| Compound | Symmetry | Case | Functional | Remark | Defect formation energy with E_F halfway between the VBM and CBM [eV] |
|---|---|---|---|---|---|
| BaLaAgSe2S | Cmcm | K on Ba's site, in the growth that favours it most | r²SCAN+rVV10 with HSE06 band edges | further charges may be stable | -0.08 |
| Mg3Te2Se | Cc | interstitial Mg, in the growth that favours it most | r²SCAN+rVV10 with HSE06 band edges | further charges may be stable | 0.62 |
| CsOH·3H2O | P2_1/c | K_Cs, growth conditions most conducive to defect formation | r²SCAN+rVV10 with HSE06 band edges | - | 0.26 |
| Ag2InO4Sc | P-3m1 | H_i, in equilibrium with the host's decomposition products | r²SCAN with HSE06 band edges | - | 1.26 |
| As4Cd2SiSn | I-4 | Al_Sn, growth conditions most conducive to defect formation | r²SCAN+rVV10 with HSE06 band edges | - | 0.23 |
| Sr2CaMoO6 | P21/c | Mo on Ca's site, in the growth that favours it most | r²SCAN with HSE06 band edges | further charges may be stable | -5.54 |
| O2Po | Fm-3m | V_Po, growth conditions most conducive to defect formation | r²SCAN with HSE06 band edges | - | 2.07 |
| Ag2GeO3 | P2_12_12_1 | V_O, 4a position, fractional coordinates 0.15, 0.92, 0.96, equilibrated with the crystal's decomposition phases | r²SCAN with HSE06 band edges | further charges may be stable | 1.67 |
| O6Pb2TiZr | R3m | Ta_Pb, at (0, 0, 0) on Wyckoff site 3a, growth optimized to form this defect | r²SCAN with HSE06 band edges | further charges may be stable | 2.56 |
| CaCdSe4Sn2 | P2/m | La_Ca, growth conditions most conducive to defect formation | r²SCAN+rVV10 with HSE06 band edges | - | 0.10 |
| Li2CaGeO4 | I-42m | Ni on Li's site, in the growth that favours it most | r²SCAN with HSE06 band edges | - | 0.78 |
| Ac2BiRb3S6 | C2/m | V_Ac, growth conditions most conducive to defect formation | r²SCAN+rVV10 with HSE06 band edges | further charges may be stable | 0.90 |
| Zn2SnSe4 | I-4 | Se vacancy, in the growth that favours it most | r²SCAN+rVV10 with HSE06 band edges | - | 1.59 |
| GePRb3Se7 | P-1 | Sb_Se, 2i, frac. coords. 0.04 0.93 0.69, growth conditions minimizing the defect's E_form | r²SCAN+rVV10 with HSE06 band edges | - | 1.65 |
| BeHg4Se5 | I-4 | Hg_i, growth conditions most conducive to defect formation | r²SCAN+rVV10 with HSE06 band edges | further charges may be stable | 0.98 |
| B2CaO6Si | R-3 | Ge_B, growth conditions most conducive to defect formation | r²SCAN with HSE06 band edges | - | 1.69 |
| AgInTe2 | I-42d | In_i, growth conditions most conducive to defect formation | r²SCAN+rVV10 with HSE06 band edges | - | 1.54 |
| BaS2 | C2/c | As_S, growth conditions most conducive to defect formation | r²SCAN+rVV10 with HSE06 band edges | - | 2.33 |
| half-Heusler DyPtSb | - | O_Sb, growth conditions most conducive to defect formation | r²SCAN with HSE06 band edges | - | 4.05 |
| F6SrZr | Cmme | Al_Zr, growth conditions most conducive to defect formation | r²SCAN with HSE06 band edges | further charges may be stable | 0.42 |
| Cu2S3Si | Cmc2_1 | V_Cu, growth conditions most conducive to defect formation | r²SCAN with HSE06 band edges | - | 0.05 |
| chalcopyrite AgGaS2 | I-42d | interstitial S, in the growth that favours it most | r²SCAN with HSE06 band edges | - | 1.65 |
| CdCu2Se3SnTe | Cm | Sb_Sn, growth conditions most conducive to defect formation | r²SCAN+rVV10 with HSE06 band edges | - | 0.72 |
| GaAlP2 | I-42d | Ga on Al's site, in the growth that favours it most | r²SCAN with HSE06 band edges | - | 0.01 |
| BaY2O4 | Pnma | O vacancy, site 4c at 0.07 0.25 0.57, in the growth that favours it most | r²SCAN with HSE06 band edges | further charges may be stable | -1.21 |
| BeCu2Se4Si | I-42m | V_Se, growth conditions most conducive to defect formation | r²SCAN with HSE06 band edges | - | 2.03 |
| FLaSe | P6_3/mmc | Ni_La, growth conditions most conducive to defect formation | r²SCAN with HSE06 band edges | - | 2.90 |
| feldspar-type Ga2O8Si2Sr | - | La_Sr, growth conditions most conducive to defect formation | r²SCAN with HSE06 band edges | - | -0.45 |
| Mg2ZnO3 | Cmc21 | Ce on Zn's site, in the growth that favours it most | r²SCAN with HSE06 band edges | further charges may be stable | 1.01 |
| YSi3N5 | P212121 | Mg on Y's site, in the growth that favours it most | r²SCAN with HSE06 band edges | further charges may be stable | 1.52 |
| N3Sr2Ta | Cmc2_1 | Tb_Sr, growth conditions most conducive to defect formation | r²SCAN with HSE06 band edges | further charges may be stable | -0.40 |
| Ga2SiSe | I-42d | Ga vacancy, in the growth that favours it most | r²SCAN with HSE06 band edges | - | 1.84 |